Computed values

When Ga2AsP(110) covered by Mg is calculated with r2SCAN with HSE06 band edges (remark: this method failed a lab check: a barrier's change between two contacts on one III–V crystal; this method failed a lab check: a barrier's change between two nitrides or other such compounds on Si or Ge), the Φ_Bn is 1.03 eV and the Φ_Bp is 0.78 eV.
When Ge(100) covered by WGe2 is calculated with r2SCAN with HSE06 band edges, the Φ_Bn is 0.568 eV and the Φ_Bp is 0.0848 eV.
We ran r2SCAN+rVV10 with HSE06 band edges on the interface between Rh(001) and HfSiO4(101) and found that its Φ_Bn is 3.90 eV.
We ran r2SCAN with HSE06 band edges on GaN(0001) covered by ZrZn2 (remark: this method failed its lab check) and found that its Φ_Bn is 0.42 eV and its Φ_Bp is 2.74 eV.